First-principles data

Formula; Space group; Theory; Unit cell volume (hexagonal axes, 18 atoms) [Å³]
rhombohedral PuCaO4; R-3m; r2SCAN; 226.0